r2SCAN + spin-orbit coupling gives holes in SrYCuTeS2 in Cmcm (remark: The undoped crystal's own electrons and holes change the coefficient by 10 μV/K or more up to 10¹⁸ per cm³ at 900 K, and the second set's often at heavier doping and lower temperature too. Those values hang on the gap, and on giving electrons and holes the same relaxation time. r2SCAN usually makes a gap too narrow. HSE06 gives these bands a gap of 1.42 eV) a Seebeck coefficient α for a doping density of 1e+18/cm³ at 900 K of 523 μV K⁻¹, a Seebeck coefficient α for a doping density of 1e+19/cm³ at 900 K of 432 μV K⁻¹, a Seebeck coefficient α for a doping density of 1e+20/cm³ at 900 K of 236 μV K⁻¹ and a Seebeck coefficient α for a doping density of 1e+21/cm³ at 900 K of 72 μV K⁻¹.
r2SCAN + spin-orbit coupling gives electrons in In2Ti2O7 in C2/m a Seebeck coefficient α for a doping density of 1e+18/cm³ at 900 K of -798 μV K⁻¹, a Seebeck coefficient α for a doping density of 1e+19/cm³ at 900 K of -600 μV K⁻¹, a Seebeck coefficient α for a doping density of 1e+20/cm³ at 900 K of -402 μV K⁻¹ and a Seebeck coefficient α for a doping density of 1e+21/cm³ at 900 K of -205 μV K⁻¹.
HSE06 + spin-orbit coupling gives hole-type charge carriers in PbB$_2$O$_3$F$_2$ in P31m, #157 a Seebeck coefficient α for a doping density of 1e+18/cm³ at 900 K of 840 μV K⁻¹, a Seebeck coefficient α for a doping density of 1e+19/cm³ at 900 K of 642 μV K⁻¹, a Seebeck coefficient α for a doping density of 1e+20/cm³ at 900 K of 444 μV K⁻¹ and a Seebeck coefficient α for a doping density of 1e+21/cm³ at 900 K of 249 μV K⁻¹.
HSE06 + spin-orbit coupling gives hole-type charge carriers in jadeite (AlNaSi$_2$O$_6$) in C2/c, #15 a Seebeck coefficient α for a doping density of 1e+18/cm³ at 900 K of 884 μV K⁻¹, a Seebeck coefficient α for a doping density of 1e+19/cm³ at 900 K of 686 μV K⁻¹, a Seebeck coefficient α for a doping density of 1e+20/cm³ at 900 K of 488 μV K⁻¹ and a Seebeck coefficient α for a doping density of 1e+21/cm³ at 900 K of 292 μV K⁻¹.
HSE06 + spin-orbit coupling gives hole-type charge carriers in Sr$_3$TeSe$_2$ in Immm, #71 a Seebeck coefficient α for a doping density of 1e+18/cm³ at 900 K of 615 μV K⁻¹, a Seebeck coefficient α for a doping density of 1e+19/cm³ at 900 K of 418 μV K⁻¹, a Seebeck coefficient α for a doping density of 1e+20/cm³ at 900 K of 235 μV K⁻¹ and a Seebeck coefficient α for a doping density of 1e+21/cm³ at 900 K of 98 μV K⁻¹.
HSE06 + spin-orbit coupling predicts that conduction electrons in Ru$_3$Y$_2$Ge$_5$ in Ibam, #72 has a Seebeck coefficient α for a doping density of 1e+18/cm³ at 900 K of 13 μV K⁻¹, a Seebeck coefficient α for a doping density of 1e+19/cm³ at 900 K of 12 μV K⁻¹, a Seebeck coefficient α for a doping density of 1e+20/cm³ at 900 K of 9 μV K⁻¹ and a Seebeck coefficient α for a doping density of 1e+21/cm³ at 900 K of -12 μV K⁻¹.
r2SCAN + spin-orbit coupling predicts that hole-type charge carriers in Mo$_2$Zn$_3$O$_9$ in P2$_1$/m, #11 has a Seebeck coefficient α for a doping density of 1e+18/cm³ at 900 K of 736 μV K⁻¹, a Seebeck coefficient α for a doping density of 1e+19/cm³ at 900 K of 538 μV K⁻¹, a Seebeck coefficient α for a doping density of 1e+20/cm³ at 900 K of 339 μV K⁻¹ and a Seebeck coefficient α for a doping density of 1e+21/cm³ at 900 K of 141 μV K⁻¹.
HSE06 + spin-orbit coupling gives hole-type charge carriers in ordered GeTe$_{0.5}$S$_{0.5}$ in P2$_1$/m, #11 a Seebeck coefficient α for a doping density of 1e+18/cm³ at 900 K of 526 μV K⁻¹, a Seebeck coefficient α for a doping density of 1e+19/cm³ at 900 K of 484 μV K⁻¹, a Seebeck coefficient α for a doping density of 1e+20/cm³ at 900 K of 298 μV K⁻¹ and a Seebeck coefficient α for a doping density of 1e+21/cm³ at 900 K of 120 μV K⁻¹.
HSE06 + spin-orbit coupling predicts that conduction electrons in orthorhombic NbBiO$_4$ has a Seebeck coefficient α for a doping density of 1e+18/cm³ at 900 K of -772 μV K⁻¹, a Seebeck coefficient α for a doping density of 1e+19/cm³ at 900 K of -574 μV K⁻¹, a Seebeck coefficient α for a doping density of 1e+20/cm³ at 900 K of -376 μV K⁻¹ and a Seebeck coefficient α for a doping density of 1e+21/cm³ at 900 K of -181 μV K⁻¹.
HSE06 + spin-orbit coupling predicts that hole-type charge carriers in NaSb in P2$_1$/c, #14 has a Seebeck coefficient α for a doping density of 1e+18/cm³ at 900 K of 194 μV K⁻¹, a Seebeck coefficient α for a doping density of 1e+19/cm³ at 900 K of 497 μV K⁻¹, a Seebeck coefficient α for a doping density of 1e+20/cm³ at 900 K of 314 μV K⁻¹ and a Seebeck coefficient α for a doping density of 1e+21/cm³ at 900 K of 129 μV K⁻¹.
HSE06 + spin-orbit coupling predicts that conduction electrons in ordered SrSe$_{0.2}$S$_{0.8}$ in C2/m, #12 has a Seebeck coefficient α for a doping density of 1e+18/cm³ at 900 K of -635 μV K⁻¹, a Seebeck coefficient α for a doping density of 1e+19/cm³ at 900 K of -437 μV K⁻¹, a Seebeck coefficient α for a doping density of 1e+20/cm³ at 900 K of -244 μV K⁻¹ and a Seebeck coefficient α for a doping density of 1e+21/cm³ at 900 K of -80 μV K⁻¹.
r2SCAN + spin-orbit coupling gives hole-type charge carriers in Bi$_2$TeI in R-3m, #166 (remark: The undoped crystal's own electrons and holes change the coefficient by 10 μV/K or more up to 10²⁰ per cm³ at 300 K, up to 10²⁰ at 600 K and up to 10²¹ at 900 K, and the second set's often at heavier doping and lower temperature too. Those values, of which some even have their sign reversed, hang on the overlap, and on giving electrons and holes the same relaxation time. r2SCAN can close a real gap. HSE06 gives these bands no gap) a Seebeck coefficient α for a doping density of 1e+20/cm³ at 900 K of 12 μV K⁻¹ and a Seebeck coefficient α for a doping density of 1e+21/cm³ at 900 K of 48 μV K⁻¹.
r2SCAN + spin-orbit coupling gives hole-type charge carriers in In$_2$Zn$_3$F$_8$ in C2/m, #12 a Seebeck coefficient α for a doping density of 1e+18/cm³ at 900 K of 724 μV K⁻¹, a Seebeck coefficient α for a doping density of 1e+19/cm³ at 900 K of 525 μV K⁻¹, a Seebeck coefficient α for a doping density of 1e+20/cm³ at 900 K of 328 μV K⁻¹ and a Seebeck coefficient α for a doping density of 1e+21/cm³ at 900 K of 137 μV K⁻¹.
r2SCAN + spin-orbit coupling gives hole-type charge carriers in AgAsSe$_2$ in R-3m, #166 (remark: The undoped crystal's own electrons and holes change the coefficient by 10 μV/K or more up to 10¹⁹ per cm³ at 300 K, up to 10²⁰ at 600 K and up to 10²⁰ at 900 K, and the second set's often at heavier doping and lower temperature too. Those values, of which some even have their sign reversed, hang on the gap, and on giving electrons and holes the same relaxation time. r2SCAN usually makes a gap too narrow. HSE06 gives these bands a gap of 0.36 eV) a Seebeck coefficient α for a doping density of 1e+18/cm³ at 900 K of -20 μV K⁻¹, a Seebeck coefficient α for a doping density of 1e+19/cm³ at 900 K of -10 μV K⁻¹, a Seebeck coefficient α for a doping density of 1e+20/cm³ at 900 K of 78 μV K⁻¹ and a Seebeck coefficient α for a doping density of 1e+21/cm³ at 900 K of 145 μV K⁻¹.
HSE06 + spin-orbit coupling gives hole-type charge carriers in ordered AgAlTe$_{1.5}$Se$_{0.5}$ in C2, #5 a Seebeck coefficient α for a doping density of 1e+18/cm³ at 900 K of 658 μV K⁻¹, a Seebeck coefficient α for a doping density of 1e+19/cm³ at 900 K of 461 μV K⁻¹, a Seebeck coefficient α for a doping density of 1e+20/cm³ at 900 K of 276 μV K⁻¹ and a Seebeck coefficient α for a doping density of 1e+21/cm³ at 900 K of 123 μV K⁻¹.
HSE06 + spin-orbit coupling gives hole-type charge carriers in Nb$_2$Mg$_2$O$_7$ in P-1, #2 a Seebeck coefficient α for a doping density of 1e+18/cm³ at 900 K of 808 μV K⁻¹, a Seebeck coefficient α for a doping density of 1e+19/cm³ at 900 K of 610 μV K⁻¹, a Seebeck coefficient α for a doping density of 1e+20/cm³ at 900 K of 412 μV K⁻¹ and a Seebeck coefficient α for a doping density of 1e+21/cm³ at 900 K of 215 μV K⁻¹.
r2SCAN + spin-orbit coupling gives electrons in ThTe3 in P21/m (remark: The undoped crystal's own electrons and holes change the coefficient by 10 μV/K or more up to 10¹⁸ per cm³ at 600 K and up to 10¹⁹ at 900 K, and the second set's often at heavier doping and lower temperature too. Those values hang on the gap, and on giving electrons and holes the same relaxation time. r2SCAN usually makes a gap too narrow) a Seebeck coefficient α for a doping density of 1e+18/cm³ at 900 K of -331 μV K⁻¹, a Seebeck coefficient α for a doping density of 1e+19/cm³ at 900 K of -372 μV K⁻¹, a Seebeck coefficient α for a doping density of 1e+20/cm³ at 900 K of -290 μV K⁻¹ and a Seebeck coefficient α for a doping density of 1e+21/cm³ at 900 K of -110 μV K⁻¹.
r2SCAN + spin-orbit coupling predicts that conduction electrons in SnO in Pbcm, #57 has a Seebeck coefficient α for a doping density of 1e+18/cm³ at 900 K of -670 μV K⁻¹, a Seebeck coefficient α for a doping density of 1e+19/cm³ at 900 K of -472 μV K⁻¹, a Seebeck coefficient α for a doping density of 1e+20/cm³ at 900 K of -279 μV K⁻¹ and a Seebeck coefficient α for a doping density of 1e+21/cm³ at 900 K of -113 μV K⁻¹.
r2SCAN + spin-orbit coupling gives electrons in ZrMo2O8 in C2/m a Seebeck coefficient α for a doping density of 1e+18/cm³ at 900 K of -719 μV K⁻¹, a Seebeck coefficient α for a doping density of 1e+19/cm³ at 900 K of -522 μV K⁻¹, a Seebeck coefficient α for a doping density of 1e+20/cm³ at 900 K of -327 μV K⁻¹ and a Seebeck coefficient α for a doping density of 1e+21/cm³ at 900 K of -157 μV K⁻¹.
HSE06 + spin-orbit coupling predicts that hole-type charge carriers in In$_2$CdSiAs$_4$ in I-42m, #121 has a Seebeck coefficient α for a doping density of 1e+18/cm³ at 900 K of 641 μV K⁻¹, a Seebeck coefficient α for a doping density of 1e+19/cm³ at 900 K of 460 μV K⁻¹, a Seebeck coefficient α for a doping density of 1e+20/cm³ at 900 K of 271 μV K⁻¹ and a Seebeck coefficient α for a doping density of 1e+21/cm³ at 900 K of 119 μV K⁻¹.
HSE06 + spin-orbit coupling predicts that electrons in In3AsSe3 in Cm has a Seebeck coefficient α for a doping density of 1e+18/cm³ at 900 K of -366 μV K⁻¹, a Seebeck coefficient α for a doping density of 1e+19/cm³ at 900 K of -188 μV K⁻¹ and a Seebeck coefficient α for a doping density of 1e+20/cm³ at 900 K of -68 μV K⁻¹.
HSE06 + spin-orbit coupling predicts that hole-type charge carriers in pyrite-type PdAs$_2$ has a Seebeck coefficient α for a doping density of 1e+18/cm³ at 900 K of 30 μV K⁻¹, a Seebeck coefficient α for a doping density of 1e+19/cm³ at 900 K of 31 μV K⁻¹, a Seebeck coefficient α for a doping density of 1e+20/cm³ at 900 K of 38 μV K⁻¹ and a Seebeck coefficient α for a doping density of 1e+21/cm³ at 900 K of 75 μV K⁻¹.
HSE06 + spin-orbit coupling gives conduction electrons in AlCd$_2$AgSe$_4$ in I-42m, #121 a Seebeck coefficient α for a doping density of 1e+18/cm³ at 900 K of -394 μV K⁻¹, a Seebeck coefficient α for a doping density of 1e+19/cm³ at 900 K of -206 μV K⁻¹ and a Seebeck coefficient α for a doping density of 1e+20/cm³ at 900 K of -71 μV K⁻¹.
r2SCAN + spin-orbit coupling predicts that hole-type charge carriers in Cu$_2$S in P4$_3$2$_1$2, #96 (remark: The undoped crystal's own electrons and holes change the coefficient by 10 μV/K or more up to 10¹⁹ per cm³ at 900 K, and the second set's often at heavier doping and lower temperature too. Those values, of which some even have their sign reversed, hang on the gap, and on giving electrons and holes the same relaxation time. r2SCAN usually makes a gap too narrow) has a Seebeck coefficient α for a doping density of 1e+18/cm³ at 900 K of -114 μV K⁻¹, a Seebeck coefficient α for a doping density of 1e+19/cm³ at 900 K of 586 μV K⁻¹, a Seebeck coefficient α for a doping density of 1e+20/cm³ at 900 K of 432 μV K⁻¹ and a Seebeck coefficient α for a doping density of 1e+21/cm³ at 900 K of 236 μV K⁻¹.
r2SCAN + spin-orbit coupling predicts that hole-type charge carriers in Lu$_2$CaO$_4$ in Pnma, #62 has a Seebeck coefficient α for a doping density of 1e+18/cm³ at 900 K of 811 μV K⁻¹, a Seebeck coefficient α for a doping density of 1e+19/cm³ at 900 K of 613 μV K⁻¹, a Seebeck coefficient α for a doping density of 1e+20/cm³ at 900 K of 416 μV K⁻¹ and a Seebeck coefficient α for a doping density of 1e+21/cm³ at 900 K of 225 μV K⁻¹.
r2SCAN + spin-orbit coupling gives conduction electrons in Zn$_2$LaPN$_4$ in I-42m, #121 a Seebeck coefficient α for a doping density of 1e+18/cm³ at 900 K of -502 μV K⁻¹, a Seebeck coefficient α for a doping density of 1e+19/cm³ at 900 K of -307 μV K⁻¹ and a Seebeck coefficient α for a doping density of 1e+20/cm³ at 900 K of -135 μV K⁻¹.
HSE06 + spin-orbit coupling predicts that conduction electrons in TlBS$_3$ in P2$_1$/c, #14 has a Seebeck coefficient α for a doping density of 1e+18/cm³ at 900 K of -691 μV K⁻¹, a Seebeck coefficient α for a doping density of 1e+19/cm³ at 900 K of -493 μV K⁻¹, a Seebeck coefficient α for a doping density of 1e+20/cm³ at 900 K of -299 μV K⁻¹ and a Seebeck coefficient α for a doping density of 1e+21/cm³ at 900 K of -125 μV K⁻¹.
HSE06 + spin-orbit coupling predicts that hole-type charge carriers in Al$_2$Si$_2$O$_7$ in C2/m, #12 has a Seebeck coefficient α for a doping density of 1e+18/cm³ at 900 K of 881 μV K⁻¹, a Seebeck coefficient α for a doping density of 1e+19/cm³ at 900 K of 682 μV K⁻¹, a Seebeck coefficient α for a doping density of 1e+20/cm³ at 900 K of 484 μV K⁻¹ and a Seebeck coefficient α for a doping density of 1e+21/cm³ at 900 K of 286 μV K⁻¹.
r2SCAN + spin-orbit coupling predicts that electrons in K3(B12H12)I in R-3m has a Seebeck coefficient α for a doping density of 1e+18/cm³ at 900 K of -532 μV K⁻¹, a Seebeck coefficient α for a doping density of 1e+19/cm³ at 900 K of -335 μV K⁻¹ and a Seebeck coefficient α for a doping density of 1e+20/cm³ at 900 K of -155 μV K⁻¹.
r2SCAN + spin-orbit coupling gives hole-type charge carriers in cubic double perovskite NbYBa$_2$O$_6$ a Seebeck coefficient α for a doping density of 1e+18/cm³ at 900 K of 854 μV K⁻¹, a Seebeck coefficient α for a doping density of 1e+19/cm³ at 900 K of 656 μV K⁻¹, a Seebeck coefficient α for a doping density of 1e+20/cm³ at 900 K of 458 μV K⁻¹ and a Seebeck coefficient α for a doping density of 1e+21/cm³ at 900 K of 260 μV K⁻¹.
r2SCAN + spin-orbit coupling predicts that hole-type charge carriers in K2NiF4-type Ca$_2$SiO$_4$ has a Seebeck coefficient α for a doping density of 1e+18/cm³ at 900 K of 789 μV K⁻¹, a Seebeck coefficient α for a doping density of 1e+19/cm³ at 900 K of 591 μV K⁻¹, a Seebeck coefficient α for a doping density of 1e+20/cm³ at 900 K of 394 μV K⁻¹ and a Seebeck coefficient α for a doping density of 1e+21/cm³ at 900 K of 205 μV K⁻¹.
HSE06 + spin-orbit coupling gives electrons in Sr3(BO3)2 in R-3c a Seebeck coefficient α for a doping density of 1e+18/cm³ at 900 K of -542 μV K⁻¹, a Seebeck coefficient α for a doping density of 1e+19/cm³ at 900 K of -345 μV K⁻¹ and a Seebeck coefficient α for a doping density of 1e+20/cm³ at 900 K of -162 μV K⁻¹.